Computed values

crystal & space group & functional & remark & result \\
\hline
SrHgAs2O7 & P-1 & r²SCAN & - & elastic constant C45 -0.2 GPa; elastic constant C46 -1.9 GPa; elastic constant C56 -1.7 GPa \\
CoRh2Pt & P4/mmm & r²SCAN & - & elastic constant C11 363 GPa; elastic constant C12 165 GPa; elastic constant C13 202 GPa; elastic constant C33 368 GPa; elastic constant C44 175 GPa; elastic constant C66 130 GPa \\
Nb2Rh6B & Fm-3m & r²SCAN & - & elastic constant C11 404 GPa; elastic constant C12 199 GPa; elastic constant C44 113 GPa \\
Ba2In3Ge & Cm & r²SCAN & - & elastic constant C46 1.9 GPa \\
Fe(NH3)2PO4 & P2_1/c & r²SCAN+U & - & elastic constant C46 3.7 GPa \\
YZn4Si2 & Cmmm & r²SCAN & elastically unstable & elastic constant C44 5.4 GPa; elastic constant C55 22.9 GPa; elastic constant C66 -4.3 GPa \\
Ni6IrZn & P4/mmm & r²SCAN & - & elastic constant C11 298 GPa; elastic constant C12 166 GPa; elastic constant C13 175 GPa; elastic constant C33 288 GPa; elastic constant C44 141 GPa; elastic constant C66 136 GPa \\
La8RuAl2 & C2/m & r²SCAN & - & elastic constant C44 13.7 GPa; elastic constant C55 18.1 GPa; elastic constant C66 22.6 GPa; elastic constant C15 -4.9 GPa; elastic constant C25 6.7 GPa; elastic constant C35 0.8 GPa \\
LiSCN & Pnma & r²SCAN & - & elastic constant C11 31.2 GPa; elastic constant C12 15.9 GPa; elastic constant C13 16.7 GPa; elastic constant C22 43.0 GPa; elastic constant C23 9.5 GPa; elastic constant C33 47.4 GPa \\
Sn3Te3Se & P2_1/m & r²SCAN+rVV10 & - & elastic constant C11 57.0 GPa; elastic constant C12 38.8 GPa; elastic constant C13 13.4 GPa; elastic constant C22 73.2 GPa; elastic constant C23 22.3 GPa; elastic constant C33 76.7 GPa \\
BaNbF6 & P-1 & r²SCAN & - & elastic constant C44 31.3 GPa; elastic constant C55 35.2 GPa; elastic constant C66 28.2 GPa; elastic constant C14 -3.5 GPa; elastic constant C15 -1.3 GPa; elastic constant C16 3.9 GPa \\
Ta2ZnGa2Al3 & P-4m2 & r²SCAN & - & elastic constant C11 252 GPa; elastic constant C12 117 GPa; elastic constant C13 65.4 GPa; elastic constant C33 273 GPa; elastic constant C44 109 GPa; elastic constant C66 146 GPa \\
Y3PtGe3 & C2/m & r²SCAN & - & elastic constant C11 187 GPa; elastic constant C12 61.4 GPa; elastic constant C13 41.0 GPa; elastic constant C22 179 GPa; elastic constant C23 70.5 GPa; elastic constant C33 168 GPa \\
YTaPt2Sn2 & Pmn2_1 & r²SCAN & - & elastic constant C44 66.0 GPa; elastic constant C55 70.7 GPa; elastic constant C66 55.2 GPa \\
MgCdTeSe & R3m & r²SCAN+rVV10 & - & elastic constant C11 69.9 GPa; elastic constant C12 35.1 GPa; elastic constant C13 29.9 GPa; elastic constant C33 71.7 GPa; elastic constant C44 12.4 GPa; elastic constant C14 -6.1 GPa \\
TbNiIn2 & Cmcm & r²SCAN & - & elastic constant C44 55.0 GPa; elastic constant C55 82.1 GPa; elastic constant C66 36.8 GPa \\
LaRhPdSn2 & P4/nmm & r²SCAN & - & elastic constant C11 154 GPa; elastic constant C12 74.4 GPa; elastic constant C13 95.5 GPa; elastic constant C33 146 GPa; elastic constant C44 42.2 GPa; elastic constant C66 44.2 GPa \\
BiCdS2Br & C2/m & r²SCAN & - & elastic constant C46 5.8 GPa \\
Sc4ZnS2 & Cmcm & r²SCAN & - & elastic constant C11 152 GPa; elastic constant C12 72.3 GPa; elastic constant C13 43.2 GPa; elastic constant C22 128 GPa; elastic constant C23 58.6 GPa; elastic constant C33 163 GPa \\
Sc6Ru5Ga & Immm & r²SCAN & - & elastic constant C11 224 GPa; elastic constant C12 90.4 GPa; elastic constant C13 105 GPa; elastic constant C22 233 GPa; elastic constant C23 94.0 GPa; elastic constant C33 226 GPa \\
CaZn3In & Cmme & r²SCAN & - & elastic constant C11 91.0 GPa; elastic constant C12 49.3 GPa; elastic constant C13 35.2 GPa; elastic constant C22 92.7 GPa; elastic constant C23 48.8 GPa; elastic constant C33 87.1 GPa \\
RbInF4·2H2O & C2/c & r²SCAN & - & elastic constant C44 6.4 GPa; elastic constant C55 11.1 GPa; elastic constant C66 13.3 GPa; elastic constant C15 7.8 GPa; elastic constant C25 -0.5 GPa; elastic constant C35 2.3 GPa \\
Ba3Bi2O6 & I4/mmm & r²SCAN & - & elastic constant C11 168 GPa; elastic constant C12 42.7 GPa; elastic constant C13 35.5 GPa; elastic constant C33 141 GPa; elastic constant C44 15.0 GPa; elastic constant C66 41.8 GPa \\
sulvanite-type Cu3VTe4 & P-43m & r²SCAN+rVV10 & - & elastic constant C11 65.1 GPa; elastic constant C12 23.0 GPa; elastic constant C44 23.0 GPa \\